DFT results

r²SCAN with spin–orbit coupling run on MnN [F-43m] finished: orbital moments (spins along [110], N) = -0.001 μB
r²SCAN shifted to the HSE06 gap run on Ba₂SmNbO₆ [Fm3̄m] (remark: 4f levels left out) finished: refractive index at long wavelengths = 2.05, electronic permittivity = 4.22, refractive index at 589 nm = 2.10, Abbe number = 30, onset of direct absorption at 1 per μm = 4.66 eV, calculated onset above band gap = 0.20 eV
r2SCAN run on NiPdZn4 [C2/m] finished: mean Bader charge (Ni) = -0.25 e, mean Bader charge (Pd) = -0.65 e, mean Bader charge (Zn) = 0.23 e
rMGGAC run on SrHOBr [P6₃mc] finished: electron effective mass = 0.40 electron masses
r2SCAN run on MnSc₂HfS₆ [R3] finished: elastic constant (C11) = 130 GPa, elastic constant (C12) = 62.6 GPa, elastic constant (C13) = 58.8 GPa, elastic constant (C33) = 134 GPa, elastic constant (C44) = 39.7 GPa, elastic constant (C14) = -1.9 GPa
r²SCAN+U run on NaUO₂Cl₂ [Amm2] finished: calculated least direct gap = 2.27 eV, calculated band gap with spin-orbit coupling = 1.95 eV
MACE-MPA-0 (machine-learned potential) run on MgBe₅S₂Te₄ [P3m1] finished: bulk modulus = 56 GPa
r2SCAN run on SrAu₅Si₂Bi [P4/mmm] finished: mean interband ε2 from 800 to 2500 nm = 19
r2SCAN run on La₂Pd₃Ga₄Si [P4̄m2] finished: absorption of a small sphere in water (400 to 700 nm) = 20 μm²/μm³, absorption of a small sphere in water (700 to 1350 nm) = 5.5 μm²/μm³
MS-B86bl run on CsKMg₂Sb₂ [P4mm], neutral cesium-on-potassium antisite defect (Cs_K), supercell of 24 atoms finished: calculated widest gap near the Fermi level = 1.266 eV, calculated gap between filled and empty levels = 1.266 eV
r²SCAN+rVV10 run on Mo₃Co₂NiSi₃ [P3m1], uniaxially strained by -2% along [11̄00] finished: volume = 14.0 Å³ per atom
HSE06+BSE run on C₆H₆N₄O₂ [P1̄] finished: binding energy of the lowest direct exciton = 2.276 eV, energy of the lowest bright exciton = 2.996 eV
HSE06 run on LuBi₃O₆ [R3] finished: calculated least direct gap = 3.43 eV
r²SCAN+rVV10 with HSE06 band edges run on ordered Mg₀.₂Cd₀.₈Te [I4̄m2], lithium replacing cadmium (Li_Cd), crystallographic site 4e at (0, 0, 0.2), synthesis conditions most favoring the defect finished: formation energy with Fermi level at valence band top (charge +1) = 1.32 eV, formation energy with Fermi level at valence band top (charge 0) = 1.07 eV, formation energy with Fermi level at valence band top (charge -1) = 1.15 eV
r2SCAN run on Pd₆AuAs [C2/m] finished: reflectance (450 nm) = 53 %, reflectance (550 nm) = 59 %, reflectance (633 nm) = 63 %, reflectance (650 nm) = 63 %
r²SCAN+rVV10 shifted to the HSE06 gap run on C16H12Cl2O2 [P-1] finished: refractive index at long wavelengths = 1.78, electronic permittivity = 3.19, refractive index at 589 nm = 1.82, birefringence at long wavelengths = 0.213, birefringence at 589 nm = 0.242, Abbe number = 26
LDA run on La2Si [Cmcm] finished: density of states within about 0.2 eV of the Fermi level = 1.064 states/eV per atom
r2SCAN run on Ti2NbPtN [P4/mmm] finished: states at the Fermi level per eV per atom of its element (Ti 3d) = 0.83, states at the Fermi level per eV per atom of its element (Nb 4d) = 0.67, states at the Fermi level per eV per atom of its element (Pt 5d) = 0.30, states at the Fermi level per eV per atom of its element (N 2p) = 0.035
r²SCAN with HSE06 band edges run on chalcopyrite AgGaS₂ [I4̄2d], magnesium replacing gallium (Mg_Ga), defect formation energy minimized over growth conditions (remark: further charges may be stable) finished: formation energy with Fermi level in mid gap = 0.19 eV
PBEsol+DMFT run on Mg₂Mn₂S₃Te [Pm] finished: largest lasting moment of a d shell in the paramagnet = 4.753 μB, largest instantaneous moment of a d shell = 4.778 μB
MACE-MPA-0 (machine-learned potential) run on In5P3As2 [C2] finished: volume = 27.7 Å³ per atom
r2SCAN run on CoRh₆Pt₂ [C2/m] finished: magnetic moment = 0.00 μB per atom
HSE06 run on Fr3Sr2F7 [I4/mmm] finished: calculated band gap = 7.27 eV
r²SCAN+rVV10 with HSE06 band edges run on ordered Cd₀.₈₇₅Zn₀.₁₂₅Te [F4̄3m], interstitial tellurium (Teᵢ), defect formation energy minimized over growth conditions finished: formation energy with Fermi level in mid gap = 1.51 eV
r2SCAN run on Ba₄ZrTi₃O₁₂ [I4mm] finished: formation energy = -3.45 eV per atom
r2SCAN run on CoCrS3 [P21/m] finished: mean phonon frequency (Co) = 244 cm-1, mean phonon frequency (Cr) = 221 cm-1, mean phonon frequency (S) = 281 cm-1
r2SCAN run on YCuAu [P6̄m2] finished: nearest neighbours (Cu–Au) = 2.55 Å, nearest neighbours (Y–Au) = 3.11 Å
r2SCAN run on langasite-type Sr₃Ga₃NbSi₂O₁₄ finished: electron Frohlich coupling = 5.05, electron polaron binding = 304 meV, mean longitudinal polar phonon = 55 meV
r²SCAN+rVV10 run on Cs₃TiTe₃ [C2/m] finished: electron effective mass = 1.00 electron masses
r²SCAN+rVV10 run on MgCd₂ZnSe₄ [I4̄] finished: mean on site force constant (Mg) = 102 N/m, mean on site force constant (Cd) = 91 N/m, mean on site force constant (Zn) = 96 N/m, mean on site force constant (Se) = 123 N/m
SevenNet-0 (machine-learned potential) run on Mg2ZrCu4Ge [P4/mmm] (remark: without LO-TO splitting) finished: highest zone-center phonon = 293 cm⁻¹
r2SCAN run on Mn₅NiSi₆ [P2₁/m] finished: bulk modulus = 109 GPa